Simulation summary

Task: estimate the DFT-PBEsol result for ThCr2Si2-type SrCo2Si2.
Answer: bulk elastic modulus 89 GPa

Task: estimate the DFT-r2SCAN result for NbIr3 (Pm-3m).
Answer: bulk elastic modulus 331 GPa